{"formula": "YNbSi", "sg": "#139", "xc": "PET-OMat-S (machine-learned potential)", "unit-cell volume [Å³]": 249.0, "number of atoms in the cell": 12}
{"formula": "Si7C", "sg": "#25", "xc": "SevenNet-0 (machine-learned potential)", "unit cell volume (Z = 1) [Å³]": 138.8}
{"formula": "Ba2ScHfO6", "sg": "#225", "xc": "LDA", "unit-cell volume [Å³]": 559.7, "number of formula units Z": 4}
{"formula": "PaNi3", "sg": "#194", "xc": "r2SCAN", "cell volume [Å³]": 113.4, "number of atoms in the cell": 8}
{"formula": "ZrV2N3", "sg": "#164", "xc": "r2SCAN", "cell volume [Å³]": 58.61, "number of formula units Z": 1}
{"formula": "MoRhP", "sg": "#189", "xc": "revTPSS", "volume of the unit cell [Å³]": 121.0, "number of atoms in the cell": 9}
{"formula": "RuPdAs", "sg": "#216", "xc": "PET-OMat-S (machine-learned potential)", "volume of the conventional unit cell [Å³]": 194.0, "number of formula units Z": 4, "volume per atom [Å³]": 16.17}
{"formula": "FeTiO3", "sg": "#9", "xc": "r2SCAN+U", "cell volume V [Å³]": 210.6, "number of atoms in the cell": 20}